Simulation summary

Task: estimate the r2SCAN result for Zn3Rh2Ca in P6/mmm, #191.
Answer: average Bader volume per Ca atom 14.0 Å^3, average Bader volume per Rh atom 20.3 Å^3 and average Bader volume per Zn atom 15.5 Å^3

Q: What does vdW-DF-cx give for HgLiKF6 in P312, #149?
A: The volume per atom is 16.7 Å³/atom.

Q: What does r2SCAN+SOC give for Ba3Te2Se in P-3m1, #164?
A: The ratio of a-axis electrical conductivity to relaxation time at 900 K without doping is 0.00017 ×10¹⁸ per Ω m s and the relaxation-time-normalized electrical conductivity of the undoped crystal parallel to the c axis at 900 K is 0.00015 ×10¹⁸ per Ω m s.

Task: estimate the r2SCAN result for ZrHf7O16 in P1, #1.
Answer: bulk modulus of elasticity 219 GPa

Q: What does r2SCAN+rVV10 give for Ta2Ba3S8 in P2/m, #10?
A: The electron mass parallel to the b-axis is 0.40 m0, the effective electron mass at 7° to the [101] direction is 0.50 m0 and the effective electron mass at 10° to the [10−1] direction is 0.83 m0.

Q: What does r2SCAN+U give for UZnSbO6 in P-31c, #163?
A: The effective mass of electrons is 2.20 m0.

Task: estimate the r2SCAN+U result for a randomly mixed alloy of Mg1.25Ni0.75GeO4 in Fd-3m, #227.
Answer: mean abs. μ_spin in Ni spheres 1.70 Bohr magnetons

Q: What does r2SCAN+rVV10 give for NbSe3 in P21/m, #11?
A: The B_0 is 54 GPa.

Q: What does r2SCAN with HSE06 band edges give for a copper interstitial in Hf2CN4 in P-3m1, #164?
A: The transition level ε(1+/1-) measured from the VBM is 2.46 eV and the transition level ε(1+/1-) measured down from the CBM is 1.09 eV.

Q: What does rev-vdW-DF2 give for Zr2HfS3Se3 in P3m1, #156 (remark: doubtful: it includes the strain energy of another functional's geometry)?
A: The enthalpy of formation is -1.54 eV/atom.

Q: What does r2SCAN give for Ca3Au4Si2 in C2/m?
A: The shear modulus G is 29.5 GPa, the E is 77.4 GPa, the Poisson ratio (ν) is 0.31, the theoretical density is 8.02 g/cm^3, the bulk modulus of elasticity is 57.5 GPa and the universal anisotropy index A^U is 0.83.

Q: What does r2SCAN+U give for VMg3K4F12 in Im-3m, #229?
A: The effective mass of electrons is 0.53 m0.

Q: What does r2SCAN+D3(BJ) give for Ta2SnS6 in P1 (P1 order)?
A: The volume per atom is 22.3 Å³/atom.

Task: estimate the r2SCAN+rVV10 result for I41md NbP(001) on Pa-3 SrN2O6(100).
Answer: shortest distance across the interface 1.78 Å

Q: What does r2SCAN give for Pd2Nb5Ta4 in P-1, #2?
A: The g(E_F) is 0.84 per eV per atom.

Task: estimate the r2SCAN result for a Ga3CuAs2Te2(114) slab in P-4m2, #115 (remark: on (114), C next to Ga, H to As).
Answer: kinetic barrier to dissociative adsorption of CH4 gas with the r2SCAN meta-GGA 1.665 eV, r2SCAN E_act for CH4_ads dissociation 1.75 eV, r2SCAN transition-state energy for CH4 dissociation 1.66 eV and final-state energy for CH4 dissociation onto adjacent sites (r2SCAN) 0.18 eV